At the PBE level, AlB2GaP4 in P-42m, no. 111 shows a conventional cell volume of 128.1 Å³ and a number of atoms in the cell of 8.
According to LAK, Ge5S2SeTe2 in I4mm, no. 107 has a conventional cell volume of 522.6 Å³, a number of atoms in the cell of 20 and a volume per atom of 26.13 Å³.
According to MACE-MPA-0 (machine-learned potential), CuGaSr in P4/nmm, no. 129 has a conventional cell volume (Z = 2) of 147.5 Å³.
At the rMS-RPBEl level, Ir2Si in P-62m, no. 189 shows a conventional cell volume (9 atoms) of 124.2 Å³.